Calculated properties

LiBePS4 (I-4)
functional: MPB, on r²SCAN with the gap of HSE06
minimum wavelength for anomalous GVD in a waveguide: 645 nm

wurtz-stannite Ag2CdGeS4
functional: MPB, on r²SCAN+rVV10 with the gap of HSE06
minimum wavelength for anomalous GVD in a waveguide: 882 nm